{"compound": "Li2SnBi", "space_group": "P4/mmm", "method": "r2SCAN+rVV10", "net moment [μB/formula unit]": 0.00}